First-principles data

[r²SCAN] Nb4Ru5Zn (P4/mmm, no. 123): hull distance = 55 meV atom⁻¹, cohesive energy (E_coh) = 6.16 eV atom⁻¹, DOS(EF) = 0.82 per eV per atom, band-structure Sommerfeld coefficient γ_band = 19.2 mJ/(mol K²), density = 10.2 g/cm³
[r2SCAN+U] CuRuO3 (Im-3, no. 204): hull distance = 89 meV atom⁻¹, DOS(EF) = 0.26 per eV per atom, band-structure Sommerfeld coefficient γ_band = 3.00 mJ/(mol K²), density = 7.00 g/cm³
[r²SCAN] ScRhCu2 (P4/mmm): hull distance = 60 meV atom⁻¹, cohesive energy (E_coh) = 4.79 eV atom⁻¹, DOS(EF) = 0.17 per eV per atom, band-structure Sommerfeld coefficient γ_band = 1.60 mJ/(mol K²), density = 8.19 g/cm³
[r²SCAN] HfNbCoSi2 (C2/m): hull distance = 27 meV atom⁻¹, cohesive energy (E_coh) = 6.13 eV atom⁻¹, DOS(EF) = 0.47 per eV per atom, band-structure Sommerfeld coefficient γ_band = 5.55 mJ/(mol K²), density = 8.68 g/cm³, spin-orbit-corrected formation energy per atom = -0.758 eV atom⁻¹
[r²SCAN] MgCu6In (Amm2, no. 38): hull distance = 69 meV atom⁻¹, cohesive energy (E_coh) = 3.46 eV atom⁻¹, DOS(EF) = 0.31 per eV per atom, band-structure Sommerfeld coefficient γ_band = 5.92 mJ/(mol K²), density = 8.05 g/cm³
[r²SCAN] Ta2Nb3Mo4 (P-3m1): hull distance = 0.0 meV atom⁻¹, cohesive energy (E_coh) = 6.57 eV atom⁻¹, DOS(EF) = 0.63 per eV per atom, band-structure Sommerfeld coefficient γ_band = 13.32 mJ/(mol K²), density = 11.26 g/cm³, spin-orbit-corrected formation energy per atom = -0.158 eV atom⁻¹
[r²SCAN] Sr3RhC4 (C2/m): hull distance = 0.0 meV atom⁻¹, cohesive energy (E_coh) = 5.39 eV atom⁻¹, DOS(EF) = 0.28 per eV per atom, band-structure Sommerfeld coefficient γ_band = 5.28 mJ/(mol K²), density = 4.59 g/cm³
[r²SCAN] BaY2Zn6 (P6/mmm, no. 191): hull distance = 104 meV atom⁻¹, cohesive energy (E_coh) = 2.41 eV atom⁻¹, DOS(EF) = 0.57 per eV per atom, band-structure Sommerfeld coefficient γ_band = 12.06 mJ/(mol K²), density = 5.96 g/cm³
[r²SCAN] CaRuCuSi2 (I-4m2, no. 119): hull distance = 63 meV atom⁻¹, cohesive energy (E_coh) = 4.87 eV atom⁻¹, DOS(EF) = 0.51 per eV per atom, band-structure Sommerfeld coefficient γ_band = 6.05 mJ/(mol K²), density = 5.31 g/cm³
[r²SCAN] ScPd5As (P4/mmm): hull distance = 0.0 meV atom⁻¹, cohesive energy (E_coh) = 4.65 eV atom⁻¹, DOS(EF) = 0.23 per eV per atom, band-structure Sommerfeld coefficient γ_band = 3.71 mJ/(mol K²), density = 9.66 g/cm³
[r²SCAN] IrPt3B2 (C2/m, no. 12): hull distance = 43 meV atom⁻¹, cohesive energy (E_coh) = 6.33 eV atom⁻¹, DOS(EF) = 0.32 per eV per atom, band-structure Sommerfeld coefficient γ_band = 4.56 mJ/(mol K²), density = 17.13 g/cm³, spin-orbit-corrected formation energy per atom = -0.208 eV atom⁻¹
[r²SCAN] YbPtIn2 (Cmcm): hull distance = 0.0 meV atom⁻¹, cohesive energy (E_coh) = 3.97 eV atom⁻¹, DOS(EF) = 0.75 per eV per atom, band-structure Sommerfeld coefficient γ_band = 7.12 mJ/(mol K²), density = 11.15 g/cm³, spin-orbit-corrected formation energy per atom = -0.839 eV atom⁻¹
[r²SCAN] NiRh2Te2 (Ibam): hull distance = 32 meV atom⁻¹, cohesive energy (E_coh) = 4.30 eV atom⁻¹, DOS(EF) = 0.34 per eV per atom, band-structure Sommerfeld coefficient γ_band = 4.05 mJ/(mol K²), density = 9.93 g/cm³, spin-orbit-corrected formation energy per atom = -0.272 eV atom⁻¹
[r²SCAN] InPu2F8 (Cm): hull distance = 95 meV atom⁻¹, cohesive energy (E_coh) = 5.08 eV atom⁻¹, DOS(EF) = 0.79 per eV per atom, band-structure Sommerfeld coefficient γ_band = 20.4 mJ/(mol K²), density = 7.25 g/cm³, spin-orbit-corrected formation energy per atom = -3.638 eV atom⁻¹
[r²SCAN] La3ZnIn (Cmcm, no. 63): hull distance = 49 meV atom⁻¹, cohesive energy (E_coh) = 3.51 eV atom⁻¹, DOS(EF) = 0.78 per eV per atom, band-structure Sommerfeld coefficient γ_band = 9.20 mJ/(mol K²), density = 6.40 g/cm³
[r²SCAN] YAg2Sn2 (I4/mmm, no. 139): hull distance = 92 meV atom⁻¹, cohesive energy (E_coh) = 3.58 eV atom⁻¹, DOS(EF) = 0.23 per eV per atom, band-structure Sommerfeld coefficient γ_band = 2.70 mJ/(mol K²), density = 7.71 g/cm³, spin-orbit-corrected formation energy per atom = -0.309 eV atom⁻¹
[r²SCAN] KAu4In2 (I4/mcm, no. 140): hull distance = 0.0 meV atom⁻¹, cohesive energy (E_coh) = 3.10 eV atom⁻¹, DOS(EF) = 0.25 per eV per atom, band-structure Sommerfeld coefficient γ_band = 4.13 mJ/(mol K²), density = 10.92 g/cm³, spin-orbit-corrected formation energy per atom = -0.338 eV atom⁻¹
[r²SCAN] ScCo4Sn (F-43m): hull distance = 56 meV atom⁻¹, cohesive energy (E_coh) = 4.55 eV atom⁻¹, DOS(EF) = 0.94 per eV per atom, band-structure Sommerfeld coefficient γ_band = 13.38 mJ/(mol K²), density = 7.96 g/cm³, spin-orbit-corrected formation energy per atom = -0.186 eV atom⁻¹
[r²SCAN] RhGaSn3 (C2/m, no. 12): hull distance = 122 meV atom⁻¹, cohesive energy (E_coh) = 3.79 eV atom⁻¹, DOS(EF) = 0.34 per eV per atom, band-structure Sommerfeld coefficient γ_band = 4.00 mJ/(mol K²), density = 7.91 g/cm³, spin-orbit-corrected formation energy per atom = -0.174 eV atom⁻¹
[r²SCAN] LaRuGe2Si (I4mm, no. 107): hull distance = 66 meV atom⁻¹, cohesive energy (E_coh) = 5.20 eV atom⁻¹, DOS(EF) = 0.37 per eV per atom, band-structure Sommerfeld coefficient γ_band = 4.35 mJ/(mol K²), density = 7.10 g/cm³
[r2SCAN+U+rVV10] Tl2BaMoBr8 (P2/m, no. 10): hull distance = 94 meV atom⁻¹, DOS(EF) = 0.27 per eV per atom, band-structure Sommerfeld coefficient γ_band = 7.6 mJ/(mol K²), density = 5.23 g/cm³, spin-orbit-corrected formation energy per atom = -1.160 eV atom⁻¹
[r2SCAN+rVV10] HfNb2Te2 (I4/mmm, no. 139): hull distance = 131 meV atom⁻¹, cohesive energy (E_coh) = 5.50 eV atom⁻¹, DOS(EF) = 0.60 per eV per atom, band-structure Sommerfeld coefficient γ_band = 7.05 mJ/(mol K²), density = 8.96 g/cm³, spin-orbit-corrected formation energy per atom = -0.454 eV atom⁻¹
[r²SCAN] Li6Mg3Tl (P2_1/m, no. 11): hull distance = 27 meV atom⁻¹, cohesive energy (E_coh) = 1.78 eV atom⁻¹, DOS(EF) = 0.35 per eV per atom, band-structure Sommerfeld coefficient γ_band = 8.1 mJ/(mol K²), density = 2.68 g/cm³, spin-orbit-corrected formation energy per atom = -0.125 eV atom⁻¹
[r²SCAN] Zr3CoRh2 (Cmmm, no. 65): hull distance = 42 meV atom⁻¹, cohesive energy (E_coh) = 6.09 eV atom⁻¹, DOS(EF) = 0.64 per eV per atom, band-structure Sommerfeld coefficient γ_band = 9.00 mJ/(mol K²), density = 8.60 g/cm³
[r²SCAN] YScAu4 (P4/mmm, no. 123): hull distance = 16 meV atom⁻¹, cohesive energy (E_coh) = 4.52 eV atom⁻¹, DOS(EF) = 0.35 per eV per atom, band-structure Sommerfeld coefficient γ_band = 4.92 mJ/(mol K²), density = 13.02 g/cm³, spin-orbit-corrected formation energy per atom = -0.894 eV atom⁻¹
[r²SCAN] Ba3Rh2Sn2 (Pbcm): hull distance = 15 meV atom⁻¹, cohesive energy (E_coh) = 3.98 eV atom⁻¹, DOS(EF) = 0.56 per eV per atom, band-structure Sommerfeld coefficient γ_band = 9.24 mJ/(mol K²), density = 6.75 g/cm³, spin-orbit-corrected formation energy per atom = -0.619 eV atom⁻¹
[r2SCAN+rVV10] Cu3TiTe3Se (R3m, no. 160): hull distance = 27 meV atom⁻¹, cohesive energy (E_coh) = 3.87 eV atom⁻¹, DOS(EF) = 0.94 per eV per atom, band-structure Sommerfeld coefficient γ_band = 17.76 mJ/(mol K²), density = 5.99 g/cm³, spin-orbit-corrected formation energy per atom = -0.429 eV atom⁻¹
[r²SCAN] La2YMg (P4mm, no. 99): hull distance = 16 meV atom⁻¹, cohesive energy (E_coh) = 3.48 eV atom⁻¹, DOS(EF) = 0.88 per eV per atom, band-structure Sommerfeld coefficient γ_band = 8.28 mJ/(mol K²), density = 4.84 g/cm³
[r2SCAN+U+rVV10] CsRb2Cu2Cl6 (C2/m, no. 12): hull distance = 72 meV atom⁻¹, DOS(EF) = 0.51 per eV per atom, band-structure Sommerfeld coefficient γ_band = 13.2 mJ/(mol K²), density = 3.05 g/cm³
[r²SCAN] Zr2IrAl8 (P4/mmm): hull distance = 19 meV atom⁻¹, cohesive energy (E_coh) = 4.92 eV atom⁻¹, DOS(EF) = 0.33 per eV per atom, band-structure Sommerfeld coefficient γ_band = 8.6 mJ/(mol K²), density = 5.23 g/cm³, spin-orbit-corrected formation energy per atom = -0.620 eV atom⁻¹
[r²SCAN] TaZnAl2 (I4/mmm, no. 139): hull distance = 88 meV atom⁻¹, cohesive energy (E_coh) = 4.38 eV atom⁻¹, DOS(EF) = 0.36 per eV per atom, band-structure Sommerfeld coefficient γ_band = 3.44 mJ/(mol K²), density = 7.99 g/cm³, spin-orbit-corrected formation energy per atom = -0.224 eV atom⁻¹
[r²SCAN] MgHfIr4Zn2 (P4/mmm, no. 123): hull distance = 54 meV atom⁻¹, cohesive energy (E_coh) = 5.49 eV atom⁻¹, DOS(EF) = 0.31 per eV per atom, band-structure Sommerfeld coefficient γ_band = 5.92 mJ/(mol K²), density = 15.54 g/cm³, spin-orbit-corrected formation energy per atom = -0.534 eV atom⁻¹